Computed values

[r2SCAN] In4PdCa5 (P4/mmm, #123): atomic volume = 26.8 A^3/atom
[r2SCAN and r2SCAN+rVV10] Te2SO7 (Pmn2_1, #31) (remark: signs depend on the cell's orientation): electro-optic tensor element r33 = -11.4 pm/V, electro-optic tensor element r23 = -6.80 pm/V, electro-optic tensor element r13 = -4.45 pm/V, electro-optic tensor element r42 = -3.35 pm/V, electro-optic tensor element r51 = 1.15 pm/V